DFT-PBEsol predicts that orthorhombic InBPAs (Pmm2) has a lowest ω_opt(Γ) (< 0 if imaginary) of 78.81 cm-1, an average linear thermal expansion coefficient at 300 K of 4.303 10⁻⁶/K, a Grüneisen constant γ at 300 K of 0.607, an isobaric heat capacity C_p at T = 300 K of 84.68 J/(mol K) and an entropy (298.15 K) of 103.20 J/(mol K).
DFT-PBEsol gives tetragonal NbSi2C3 (I-4m2) a lowest ω_opt(Γ) (< 0 if imaginary) of 159.2 cm-1, an average linear thermal expansion coefficient at 300 K of 1.208 10⁻⁶/K, a Grüneisen constant γ at 300 K of 0.314, an isobaric heat capacity C_p at T = 300 K of 99.72 J/(mol K) and an entropy (298.15 K) of 90.30 J/(mol K).
PET-OMAD-S (machine-learned potential) gives rhombohedral TiBaO3 (R3m) (under an applied pressure of 16 GPa) a lowest ω_opt(Γ) (< 0 if imaginary) of 145.7 cm-1, an average linear thermal expansion coefficient at 300 K of 9.073 10⁻⁶/K, a Grüneisen constant γ at 300 K of 2.320, an isobaric heat capacity C_p at T = 300 K of 100.15 J/(mol K) and an entropy (298.15 K) of 97.35 J/(mol K). In the lab, TiBaO3 (P4mm) at ambient pressure shows a heat capacity of 102.5 J/(mol K) (298 K) and a standard entropy of 25.32 cal/(mol K) (298 K). In the lab, TiBaO3 (phase not stated) at ambient pressure shows a linear thermal expansion coefficient of 10 10⁻⁶/K (273 to 1273 K, mean linear). In the lab, TiBaO3 (tetragonal perovskite, P4mm) at ambient pressure shows a Grüneisen parameter of 1 (293 K).
DFT-PBEsol predicts that tetragonal Sn2Au4SbBi (I4/mmm) has a lowest ω_opt(Γ) (< 0 if imaginary) of 27.53 cm-1, an average linear thermal expansion coefficient at 300 K of 11.25 10⁻⁶/K, a Grüneisen constant γ at 300 K of 1.657, an isobaric heat capacity C_p at T = 300 K of 202.24 J/(mol K) and an entropy (298.15 K) of 417.68 J/(mol K).
PET-OMAD-S (machine-learned potential) gives Lu2Se3 (C2/m) a lowest ω_opt(Γ) (< 0 if imaginary) of 44.77 cm-1, an average linear thermal expansion coefficient at 300 K of 18.24 10⁻⁶/K, a Grüneisen constant γ at 300 K of 1.278, an isobaric heat capacity C_p at T = 300 K of 123.85 J/(mol K) and an entropy (298.15 K) of 219.00 J/(mol K).
DFT-PBEsol gives CdGePAs (I212121) a lowest ω_opt(Γ) (< 0 if imaginary) of 48.89 cm-1, an average linear thermal expansion coefficient at 300 K of 5.119 10⁻⁶/K, a Grüneisen constant γ at 300 K of 0.633, an isobaric heat capacity C_p at T = 300 K of 92.08 J/(mol K) and an entropy (298.15 K) of 136.04 J/(mol K).
PET-OMAD-S (machine-learned potential) gives GaAlPN (P-4m2) a lowest ω_opt(Γ) (< 0 if imaginary) of 90.27 cm-1, an average linear thermal expansion coefficient at 300 K of 7.137 10⁻⁶/K, a Grüneisen constant γ at 300 K of 1.172, an isobaric heat capacity C_p at T = 300 K of 79.40 J/(mol K) and an entropy (298.15 K) of 77.92 J/(mol K).
DFT-PBEsol predicts that GaAl2P3 (C222) has a lowest ω_opt(Γ) (< 0 if imaginary) of 103.5 cm-1, an average linear thermal expansion coefficient at 300 K of 3.470 10⁻⁶/K, a Grüneisen constant γ at 300 K of 0.524, an isobaric heat capacity C_p at T = 300 K of 126.36 J/(mol K) and an entropy (298.15 K) of 137.28 J/(mol K).